Simulation summary

Task: estimate the vdW-DF-cx result for cubic Sc3Tl in Pm-3m, No. 221.
Answer: volume of the conventional unit cell 90.08 Å³, number of formula units Z 1 and volume per atom 22.52 Å³

Task: estimate the r2SCAN meta-GGA result for tetragonal Hf4TaN4 in I4/m, No. 87.
Answer: volume of the conventional unit cell 225.0 Å³ and number of formula units Z 2